Calculated properties

MACE-MPA-0 (machine-learned potential) predicts that Al (space group Fm-3m, No. 225) has a conventional cell volume of 65.88 Å³ and a number of atoms in the cell of 4.

r2SCAN predicts that NbP (space group P-6m2) has a conventional cell volume (2 atoms) of 31.96 Å³.